Simulation summary

At the AM05 level, Ag₇AsS₆ (space group P2₁3, cubic) shows a volume of the unit cell (Z = 4) of 1122 Å³ and a volume per atom of 20.03 Å³.